| Compound | Symmetry | Theory | Result |
|---|---|---|---|
| CeMn2B6 | Immm | r²SCAN | electrons per atom (filled shells, Ce 5d) 2.2; band centre from the Fermi level (filled shells, Ce 5d) -4.00 eV; electrons per atom (filled shells, Ce 4f) 1.1; band centre from the Fermi level (filled shells, Ce 4f) -0.85 eV; electrons per atom (filled shells, Mn 3d) 5.7; band centre from the Fermi level (filled shells, Mn 3d) -2.72 eV |
| Au2GaAlSe4 | I-4 | r2SCAN+rVV10 | electrons per atom (filled shells, Au 5d) 9.7; band centre from the valence band top (filled shells, Au 5d) -3.28 eV; electrons per atom (filled shells, Ga 4s) 1.1; band centre from the valence band top (filled shells, Ga 4s) -7.94 eV; electrons per atom (filled shells, Ga 4p) 1.7; electrons per atom (filled shells, Al 3p) 1.7 |
| Na2AcPuO6 | P21/c | r2SCAN+U | electrons per atom (filled shells, Ac 6d) 1.0; band centre from the valence band top (filled shells, Ac 6d) -2.28 eV; electrons per atom (filled shells, Ac 5f) 0.5; band centre from the valence band top (filled shells, Ac 5f) -1.64 eV; electrons per atom (filled shells, Pu 6d) 1.7; band centre from the valence band top (filled shells, Pu 6d) -2.98 eV |
| Cs2AuTaSe4 | Fddd | r2SCAN+rVV10 | electrons per atom (filled shells, Cs 5p) 6.0; band centre from the valence band top (filled shells, Cs 5p) -8.55 eV; electrons per atom (filled shells, Au 5d) 9.6; band centre from the valence band top (filled shells, Au 5d) -3.83 eV; electrons per atom (filled shells, Ta 5d) 3.8; electrons per atom (filled shells, Se 4p) 4.7 |